With DFT (r2SCAN), we obtain for CaPu₂O₆ (No. 15) a total spin moment per formula unit of 6.00 μB.
Calculations on Ta₂CrFe (No. 131) with DFT (r2SCAN) (remark: another spin order may be lower) yield a total magnetic moment of 0.98 μB/formula unit.
Calculations on CrNpSe₄ (No. 10) with r2SCAN+rVV10 yield a total magnetic moment of 0.00 μB/formula unit.
With r2SCAN+rVV10, we obtain for Fe₂BiSbO₈ (No. 71) (remark: not the ground state) a total magnetic moment of 9.99 μB/formula unit.